Calculations on Ag2InGaTe4 [I-42m] with HSE06 with spin–orbit coupling yield a ratio of electrical conductivity to relaxation time at 300 K without doping of 0.00013 ×10¹⁸ per Ω m s, a ratio of electrical conductivity to relaxation time at 600 K without doping of 0.028 ×10¹⁸ per Ω m s and a ratio of electrical conductivity to relaxation time at 900 K without doping of 0.23 ×10¹⁸ per Ω m s.
Calculations on HgBa2I6 [P2_1/c, monoclinic] with r2SCAN+rVV10 yield a heat of formation of -1.5 eV per atom.
With r2SCAN meta-GGA, we obtain for Ba2BO3Cl [P-3m1, trigonal] an electron DOS effective mass of 0.61 m_0, a conduction band effective density of states N_c at 300 K of 1.2e+19 cm^-3, an energy difference between the first and second conduction bands of 1.16 eV, a valence-band hole effective mass of 1.9 m_0, a m*_DOS,h of 2.9 m_0 and an effective DOS N_v (T = 300 K) of 1.2e+20 cm^-3.
Calculations on alpha-quartz BeF2 (at 300 K) with r2SCAN meta-GGA yield a median group speed of heat-conducting phonon modes of 2.6 km s⁻¹.